Within Boltzmann equation in r²SCAN+U, Y6Cu11O24 [P-1] (remark: without scattering by spins) is found to have a ratio of κph along the most conductive direction to that along the least conductive (300 K, Boltzmann equation, r²SCAN+U) of 1.38, a r2SCAN+U BTE phonon thermal conductivity κph in the direction of poorest heat conduction at 300 K of 9.78 W/m-K and a mean phonon thermal conductivity κph at 300 K calculated using r2SCAN with a Hubbard U correction of 11.65 W/m-K.